Simulation summary

When tetragonal Mg3BN3 (magnesium boron nitride) (#123) (biaxial ε∥ = +0.75%, (100) plane) is calculated with PET-MAD-S 1.6 (machine-learned potential), the min. optical phonon freq. at Γ (imag. as negative) is 152.0 cm-1.

We ran r2SCAN meta-GGA on Ca2Ni3AlGe4 (P-4m2) and found that its abs. cross section per particle volume (small sphere in water, 400–700 nm) is 21 μm²/μm³ and its abs. cross section per particle volume (small sphere in water, 700–1350 nm) is 7.2 μm²/μm³.

We ran r2SCAN meta-GGA on rhombohedral B2BaGa2O7 (#155) (remark: has imaginary modes; without LO-TO splitting) and found that its maximum zone-center phonon frequency (no LO-TO splitting) is 1257 cm-1.

We ran r²SCAN+U on hexagonal SrMnO3 (strontium manganite) (#186) and found that its energy offset ΔE to the next same-spin valence band is 0.24 eV.

We ran r²SCAN+U on Sr2CrSbO6 (Fm-3m) and found that its strontium electric field gradient (Vzz) is 0.00 ×10²¹ V/m², its chromium electric field gradient (Vzz) is -0.01 ×10²¹ V/m², its quadrupole asymmetry parameter for chromium is 0.00, its magnitude of the Cr quadrupole coupling constant is 0.035 MHz, its highest nuclear quadrupole resonance frequency of chromium is 0.018 MHz and its antimony electric field gradient (Vzz) is 0.013 ×10²¹ V/m².

When tetragonal Pd2Pt5Ta (#139) is calculated with r2SCAN meta-GGA, the 5d orbital population per Ta atom (occupied states) is 3.7, the EF-referenced center of mass of the occupied Ta 5d partial DOS is -4.22 eV, the 4d orbital population per Pd atom (occupied states) is 9.3, the EF-referenced center of mass of the occupied Pd 4d partial DOS is -2.56 eV, the 5d orbital population per Pt atom (occupied states) is 8.9 and the EF-referenced center of mass of the occupied Pt 5d partial DOS is -3.70 eV.

We ran r²SCAN+rVV10 on tetragonal CuGaS2(101)/orthorhombic Ag2GeS3(100) and found that its work per unit area to separate the interface into two free surfaces is 0.517 J m-2, its shortest interfacial contact distance is 2.25 Å and its interfacial dipole energy is 0.0114 eV.

We ran r2SCAN meta-GGA on hexagonal GeNb2Ni3 (#194) and found that its resistivity × MFP, worst axis is 19.9 ×10⁻¹⁶ Ω m² and its spin polarisation of the current is 9 %.

We ran r2SCAN meta-GGA on Ru2Al3 (I4/mmm) (-2% uniaxial strain along [100]) and found that its min. optical phonon freq. at Γ (imag. as negative) is 149.6 cm-1.

When rhombohedral AsPTa2 (#160) is calculated with DFT-LDA (remark: doubtful: it includes the strain energy of another functional's geometry), the formation energy per atom is -0.52 eV/atom.

When trigonal Be12O21Sb4 (#157) is calculated with r2SCAN meta-GGA, the volume is 9.2 Å³ per atom.

We ran r2SCAN meta-GGA on cubic CaIn5O8 (#216) and found that its electron–phonon coupling constant λ is 0.97, its Σλ_ν/λ for the three lowest phonon branches (ν = 1–3) is 8 %, its critical temperature for superconductivity is 13 K, its anisotropic superconducting transition temperature is 14 K, its superconducting transition temperature from the McMillan formula is 14 K and its Allen–Dynes Tc is 14 K.

When CdHfSiO5 (C2/c) is calculated with r2SCAN meta-GGA, the cadmium electric field gradient (Vzz) is -18.1 ×10²¹ V/m², the quadrupole asymmetry parameter for cadmium is 0.92, the hafnium electric field gradient (Vzz) is -22.7 ×10²¹ V/m², the quadrupole asymmetry parameter for hafnium is 0.25, the magnitude of the Hf quadrupole coupling constant is 1853 MHz and the highest nuclear quadrupole resonance frequency of hafnium is 395 MHz.

We ran r²SCAN+rVV10 on two-layer In2Te5 and found that its normal stiffness Kn is 43.1 GPa/nm, its shear stiffness is 9.18 GPa/nm and its vertical distance between the layers' facing surface atoms is 2.78 Å.

When cubic Co4MnSe8 (#216) is calculated with r2SCAN meta-GGA, the magnetisation μ0M is 0.14 T and the spin polarisation P(EF) is 100 %.

When O vacancy in beta-Li3PO4 (Pmn21) (site 2a at 0 0.82 0.83) is calculated with r²SCAN with HSE06 band edges (remark: further charges may be stable), the E_ZPL (electron capture, initial charge +1) is 5.30 eV, the relaxation energy for electron capture in charge state +1 is 1.77 eV, the ⟨ħω⟩ (e⁻ capture, initial q = +1) is 81 meV, the lower bound on the Huang–Rhys factor S for electron capture in charge state +1 is 21.9, the classical nonradiative multiphonon (NMP) barrier for electron capture in charge state +1 is 1.76 eV and the photoluminescence peak energy for radiative recombination of a conduction-band electron with the defect in charge state +1 is 3.53 eV.

When tetragonal Pb2Pd (#140) is calculated with HSE12s, the min. optical phonon freq. at Γ (imag. as negative) is 53.22 cm-1.

We ran r2SCAN meta-GGA on tetragonal Al5AuRu4 (#123) and found that its position of the reflectivity dip is 630 nm and its reflectance R(λ_dip) is 38 %.

We ran HISS on tetragonal Br2Cl4Cs2Mo (#139) and found that its computed energy gap is 2.28 eV.

When AgNbO3 (phase not stated) is measured, the density is 6.8 g/cm³ (theoretical (X-ray) density). We ran r2SCAN meta-GGA on rhombohedral AgNbO3 (silver niobate) (#148) and found that its calculated density is 6.12 g/cm^3, its decomposition energy ΔEd (compound minus competing phases) is 11 meV per atom and its cohesive energy per atom is 5.65 eV/atom.

When sinoite (disilicon dinitride oxide) (+1.6% equibiaxial strain in (100), other strain components zero) is calculated with evGW0@PBEsol, the computed min. direct gap is 6.995 eV.

We ran DFT (PBEsol) on orthorhombic NiOPSi (#26) and found that its volume is 14.3 Å³ per atom.

We ran r2SCAN meta-GGA on Ac3Ga5SiO14 (P3) and found that its average Bader volume of Ga is 8.0 Å3, its average Bader volume of Ac is 21.9 Å3, its average Bader volume of Si is 2.9 Å3 and its average Bader volume of O is 14.3 Å3.

When cubic potassium hexabromopalladate(IV) is calculated with r²SCAN+rVV10 shifted to the HSE06 gap, the 589 nm absorption coefficient due to k-conserving transitions is 10 per μm and the η_max of an ideal 0.5 μm thick solar cell (direct transitions only) is 15.1 %.

When CdSe (R3m) is calculated with r2SCAN meta-GGA, the min. optical phonon freq. at Γ (imag. as negative) is 24.44 cm-1.

We ran r²SCAN with HSE06 band edges on Si vacancy in ZrSi2O6 (C2/c) (in the growth that favours it most) (remark: further charges may be stable) and found that its defect formation enthalpy with the Fermi energy at midgap is 5.63 eV.

When monoclinic C6H8CdClO3P (#15) is calculated with r²SCAN+rVV10, the phosphorus electric field gradient (Vzz) is -2.44 ×10²¹ V/m², the quadrupole asymmetry parameter for phosphorus is 0.51, the chlorine electric field gradient (Vzz) is -5.45 ×10²¹ V/m², the quadrupole asymmetry parameter for chlorine is 0.41, the magnitude of the Cl quadrupole coupling constant is 10.8 MHz and the highest nuclear quadrupole resonance frequency of chlorine is 5.53 MHz.

We ran r2SCAN meta-GGA on monoclinic As3B4P (#8) and found that its B0 is 149 GPa.

We ran HSE06 hybrid DFT on N replacing O adjacent to Al replacing Si (NO–AlSi) in zircon (ZrSiO4) (remark: the host may rearrange around Al_Si–N_O(+2)) and found that its metastable (2+/+) defect level above the top of the valence band is 2.88 eV and its metastable (2+/+) defect level below the bottom of the conduction band is 3.57 eV.

We ran r2SCAN meta-GGA on rhombohedral In3O6V(10-11) surface (#148) (a half-occupied layer of O termination above In, O and InO2) and found that its workfunction is 4.72 eV.

We ran r²SCAN+rVV10 on cubic LaAlO3(110)/wolframite InNbO4(110) and found that its work per unit area to separate the interface into two free surfaces is 1.54 J m-2, its shortest interfacial contact distance is 2.14 Å and its interfacial dipole energy is -0.85 eV.

We ran r²SCAN+rVV10 on orthorhombic Ba3Bi3Sc (#64) and found that its distance to the convex hull is 8 meV per atom, its cohesive energy per atom is 3.75 eV/atom, its calculated density is 6.10 g/cm^3 and its formation energy per atom including spin-orbit coupling is -1.087 eV/atom.